DFT results

HSE06+SOC predicts that electrons as charge carriers in K2CdCr2O8·2H2O (space group P-1) has a 900 K Seebeck coefficient when doped to 1e+18 carriers per cubic centimeter of -798 μV/K, a 900 K Seebeck coefficient when doped to 1e+19 carriers per cubic centimeter of -600 μV/K, a 900 K Seebeck coefficient when doped to 1e+20 carriers per cubic centimeter of -402 μV/K and a 900 K Seebeck coefficient when doped to 1e+21 carriers per cubic centimeter of -203 μV/K.
HSE06+SOC predicts that p-type transport in Ba2AgBi (space group Fm-3m) has a 900 K Seebeck coefficient when doped to 1e+18 carriers per cubic centimeter of -17 μV/K, a 900 K Seebeck coefficient when doped to 1e+19 carriers per cubic centimeter of 23 μV/K, a 900 K Seebeck coefficient when doped to 1e+20 carriers per cubic centimeter of 195 μV/K and a 900 K Seebeck coefficient when doped to 1e+21 carriers per cubic centimeter of 103 μV/K.
HSE gives p-type transport in Tm2CdGe2 (space group P4/mbm) a 900 K Seebeck coefficient when doped to 1e+18 carriers per cubic centimeter of 6 μV/K, a 900 K Seebeck coefficient when doped to 1e+19 carriers per cubic centimeter of 6 μV/K, a 900 K Seebeck coefficient when doped to 1e+20 carriers per cubic centimeter of 6 μV/K and a 900 K Seebeck coefficient when doped to 1e+21 carriers per cubic centimeter of 7 μV/K.
HSE06+SOC predicts that electrons in CaSnO3 (space group R-3) has a 900 K Seebeck coefficient when doped to 1e+18 carriers per cubic centimeter of -515 μV/K, a 900 K Seebeck coefficient when doped to 1e+19 carriers per cubic centimeter of -319 μV/K and a 900 K Seebeck coefficient when doped to 1e+20 carriers per cubic centimeter of -141 μV/K.
HSE06+SOC gives p-type transport in MgTi2O2(PO4)2 (space group P21/c) a 900 K Seebeck coefficient when doped to 1e+18 carriers per cubic centimeter of 822 μV/K, a 900 K Seebeck coefficient when doped to 1e+19 carriers per cubic centimeter of 624 μV/K, a 900 K Seebeck coefficient when doped to 1e+20 carriers per cubic centimeter of 425 μV/K and a 900 K Seebeck coefficient when doped to 1e+21 carriers per cubic centimeter of 226 μV/K.
HSE06+SOC gives electrons in Bi2TeO6 (space group P21/c) a 900 K Seebeck coefficient when doped to 1e+18 carriers per cubic centimeter of -781 μV/K, a 900 K Seebeck coefficient when doped to 1e+19 carriers per cubic centimeter of -582 μV/K, a 900 K Seebeck coefficient when doped to 1e+20 carriers per cubic centimeter of -384 μV/K and a 900 K Seebeck coefficient when doped to 1e+21 carriers per cubic centimeter of -183 μV/K.
r²SCAN+SOC predicts that electrons in TaPtGa (space group F-43m) (remark: The undoped crystal's own electrons and holes change the coefficient by 10 μV/K or more up to 10¹⁸ per cm³ at 900 K, and the second set's often at heavier doping and lower temperature too. Those values hang on the gap, and on giving electrons and holes the same relaxation time. HSE06 gives these bands a gap of 1.49 eV) has a 900 K Seebeck coefficient when doped to 1e+18 carriers per cubic centimeter of -571 μV/K, a 900 K Seebeck coefficient when doped to 1e+19 carriers per cubic centimeter of -406 μV/K, a 900 K Seebeck coefficient when doped to 1e+20 carriers per cubic centimeter of -221 μV/K and a 900 K Seebeck coefficient when doped to 1e+21 carriers per cubic centimeter of -105 μV/K.
HSE06+SOC gives electrons in Na3AlAs2 (space group Ibam) a 900 K Seebeck coefficient when doped to 1e+18 carriers per cubic centimeter of -474 μV/K, a 900 K Seebeck coefficient when doped to 1e+19 carriers per cubic centimeter of -290 μV/K and a 900 K Seebeck coefficient when doped to 1e+20 carriers per cubic centimeter of -168 μV/K.
r²SCAN+SOC predicts that electrons as charge carriers in monoclinic rubidium tantalate (space group C2/m) (remark: The electrons are so heavy that they may hop rather than move in bands, which the calculation assumes) has a 900 K Seebeck coefficient when doped to 1e+18 carriers per cubic centimeter of -723 μV/K, a 900 K Seebeck coefficient when doped to 1e+19 carriers per cubic centimeter of -525 μV/K, a 900 K Seebeck coefficient when doped to 1e+20 carriers per cubic centimeter of -325 μV/K and a 900 K Seebeck coefficient when doped to 1e+21 carriers per cubic centimeter of -116 μV/K.
r²SCAN+SOC gives electrons as charge carriers in Na3VOS3 (space group Cmc21) (remark: The electrons are so heavy that they may hop rather than move in bands, which the calculation assumes) a 900 K Seebeck coefficient when doped to 1e+18 carriers per cubic centimeter of -812 μV/K, a 900 K Seebeck coefficient when doped to 1e+19 carriers per cubic centimeter of -613 μV/K, a 900 K Seebeck coefficient when doped to 1e+20 carriers per cubic centimeter of -415 μV/K and a 900 K Seebeck coefficient when doped to 1e+21 carriers per cubic centimeter of -214 μV/K.
r²SCAN+SOC predicts that p-type transport in LaSe2 (lanthanum diselenide) (space group P4/nmm) (remark: The undoped crystal's own electrons and holes change the coefficient by 10 μV/K or more up to 10²⁰ per cm³ at 300 K, up to 10²¹ at 600 K and up to 10²¹ at 900 K, and the second set's often at heavier doping and lower temperature too. Those values hang on the overlap, and on giving electrons and holes the same relaxation time. r2SCAN can close a real gap) has a 900 K Seebeck coefficient when doped to 1e+20 carriers per cubic centimeter of 2 μV/K.
r²SCAN+SOC gives p-type transport in SrGa2Te4 (space group I422) (remark: The undoped crystal's own electrons and holes change the coefficient by 10 μV/K or more up to 10¹⁸ per cm³ at 600 K and up to 10¹⁹ at 900 K, and the second set's often at heavier doping and lower temperature too. Those values, of which some even have their sign reversed, hang on the gap, and on giving electrons and holes the same relaxation time. r2SCAN usually makes a gap too narrow. HSE06 gives these bands a gap of 0.71 eV) a 900 K Seebeck coefficient when doped to 1e+18 carriers per cubic centimeter of -99 μV/K, a 900 K Seebeck coefficient when doped to 1e+19 carriers per cubic centimeter of 227 μV/K, a 900 K Seebeck coefficient when doped to 1e+20 carriers per cubic centimeter of 256 μV/K and a 900 K Seebeck coefficient when doped to 1e+21 carriers per cubic centimeter of 117 μV/K.
HSE06+SOC predicts that electrons in GaAlS3 (space group Cc) has a 900 K Seebeck coefficient when doped to 1e+18 carriers per cubic centimeter of -651 μV/K, a 900 K Seebeck coefficient when doped to 1e+19 carriers per cubic centimeter of -456 μV/K, a 900 K Seebeck coefficient when doped to 1e+20 carriers per cubic centimeter of -283 μV/K and a 900 K Seebeck coefficient when doped to 1e+21 carriers per cubic centimeter of -153 μV/K.
HSE06+SOC gives electrons as charge carriers in rhombohedral lanthanum aluminum oxide (space group R-3c) a 900 K Seebeck coefficient when doped to 1e+18 carriers per cubic centimeter of -624 μV/K, a 900 K Seebeck coefficient when doped to 1e+19 carriers per cubic centimeter of -426 μV/K, a 900 K Seebeck coefficient when doped to 1e+20 carriers per cubic centimeter of -234 μV/K and a 900 K Seebeck coefficient when doped to 1e+21 carriers per cubic centimeter of -79 μV/K.
r²SCAN+SOC predicts that holes in HfZr2Pd4As4 (space group Pm) (remark: The undoped crystal's own electrons and holes change the coefficient by 10 μV/K or more up to 10²⁰ per cm³ at 300 K, up to 10²¹ at 600 K and up to 10²¹ at 900 K, and the second set's often at heavier doping and lower temperature too. Those values, of which some even have their sign reversed, hang on the overlap, and on giving electrons and holes the same relaxation time. r2SCAN can close a real gap. HSE06 gives these bands no gap) has a 900 K Seebeck coefficient when doped to 1e+18 carriers per cubic centimeter of 8 μV/K, a 900 K Seebeck coefficient when doped to 1e+19 carriers per cubic centimeter of 9 μV/K, a 900 K Seebeck coefficient when doped to 1e+20 carriers per cubic centimeter of 14 μV/K and a 900 K Seebeck coefficient when doped to 1e+21 carriers per cubic centimeter of 44 μV/K.
HSE06+SOC gives electrons as charge carriers in Ba4Bi3SbO12 (space group C2/m) a 900 K Seebeck coefficient when doped to 1e+18 carriers per cubic centimeter of -621 μV/K, a 900 K Seebeck coefficient when doped to 1e+19 carriers per cubic centimeter of -427 μV/K, a 900 K Seebeck coefficient when doped to 1e+20 carriers per cubic centimeter of -241 μV/K and a 900 K Seebeck coefficient when doped to 1e+21 carriers per cubic centimeter of -79 μV/K.
HSE06+SOC gives electrons as charge carriers in Y3NTe3 (space group P21/c) a 900 K Seebeck coefficient when doped to 1e+18 carriers per cubic centimeter of -696 μV/K, a 900 K Seebeck coefficient when doped to 1e+19 carriers per cubic centimeter of -498 μV/K, a 900 K Seebeck coefficient when doped to 1e+20 carriers per cubic centimeter of -301 μV/K and a 900 K Seebeck coefficient when doped to 1e+21 carriers per cubic centimeter of -118 μV/K.
r²SCAN+SOC gives electrons as charge carriers in BaMg2Sn2 (space group P4/nmm) (remark: The undoped crystal's own electrons and holes change the coefficient by 10 μV/K or more up to 10²⁰ per cm³ at 300 K, up to 10²⁰ at 600 K and up to 10²¹ at 900 K, and the second set's often at heavier doping and lower temperature too. Those values, of which some even have their sign reversed, hang on the overlap, and on giving electrons and holes the same relaxation time. r2SCAN can close a real gap. HSE06 gives these bands no gap) a 900 K Seebeck coefficient when doped to 1e+18 carriers per cubic centimeter of -1 μV/K, a 900 K Seebeck coefficient when doped to 1e+19 carriers per cubic centimeter of -1 μV/K and a 900 K Seebeck coefficient when doped to 1e+21 carriers per cubic centimeter of 2 μV/K.
r²SCAN+SOC predicts that p-type transport in ordered Ba0.5Ca0.5Te (space group R-3m) has a 900 K Seebeck coefficient when doped to 1e+18 carriers per cubic centimeter of 614 μV/K, a 900 K Seebeck coefficient when doped to 1e+19 carriers per cubic centimeter of 417 μV/K, a 900 K Seebeck coefficient when doped to 1e+20 carriers per cubic centimeter of 229 μV/K and a 900 K Seebeck coefficient when doped to 1e+21 carriers per cubic centimeter of 87 μV/K.
HSE06+SOC predicts that p-type transport in Ba3PtAl10O20 (space group C2/m) has a 900 K Seebeck coefficient when doped to 1e+18 carriers per cubic centimeter of 711 μV/K, a 900 K Seebeck coefficient when doped to 1e+19 carriers per cubic centimeter of 512 μV/K, a 900 K Seebeck coefficient when doped to 1e+20 carriers per cubic centimeter of 312 μV/K and a 900 K Seebeck coefficient when doped to 1e+21 carriers per cubic centimeter of 94 μV/K.
HSE06+SOC predicts that holes in 3R-MoSeS (space group R3m) has a 900 K Seebeck coefficient when doped to 1e+18 carriers per cubic centimeter of 602 μV/K, a 900 K Seebeck coefficient when doped to 1e+19 carriers per cubic centimeter of 408 μV/K, a 900 K Seebeck coefficient when doped to 1e+20 carriers per cubic centimeter of 218 μV/K and a 900 K Seebeck coefficient when doped to 1e+21 carriers per cubic centimeter of 87 μV/K.
r²SCAN+SOC gives electrons as charge carriers in In2GeS4 (space group Pnma) (remark: The undoped crystal's own electrons and holes change the coefficient by 10 μV/K or more up to 10¹⁸ per cm³ at 900 K, and the second set's often at heavier doping and lower temperature too. Those values hang on the gap, and on giving electrons and holes the same relaxation time. r2SCAN usually makes a gap too narrow. HSE06 gives these bands a gap of 1.30 eV) a 900 K Seebeck coefficient when doped to 1e+18 carriers per cubic centimeter of -475 μV/K, a 900 K Seebeck coefficient when doped to 1e+19 carriers per cubic centimeter of -298 μV/K and a 900 K Seebeck coefficient when doped to 1e+20 carriers per cubic centimeter of -134 μV/K.
HSE06+SOC predicts that p-type transport in olivine-type CaYGaO4 has a 900 K Seebeck coefficient when doped to 1e+18 carriers per cubic centimeter of 827 μV/K, a 900 K Seebeck coefficient when doped to 1e+19 carriers per cubic centimeter of 629 μV/K, a 900 K Seebeck coefficient when doped to 1e+20 carriers per cubic centimeter of 430 μV/K and a 900 K Seebeck coefficient when doped to 1e+21 carriers per cubic centimeter of 233 μV/K.
r²SCAN+SOC predicts that p-type transport in ordered Cd0.8Zn0.2Se (space group R3m) (remark: The undoped crystal's own electrons and holes change the coefficient by 10 μV/K or more up to 10¹⁸ per cm³ at 900 K, and the second set's often at heavier doping and lower temperature too. Those values hang on the gap, and on giving electrons and holes the same relaxation time. r2SCAN usually makes a gap too narrow. HSE06 gives these bands a gap of 1.45 eV) has a 900 K Seebeck coefficient when doped to 1e+18 carriers per cubic centimeter of 635 μV/K, a 900 K Seebeck coefficient when doped to 1e+19 carriers per cubic centimeter of 466 μV/K, a 900 K Seebeck coefficient when doped to 1e+20 carriers per cubic centimeter of 278 μV/K and a 900 K Seebeck coefficient when doped to 1e+21 carriers per cubic centimeter of 130 μV/K.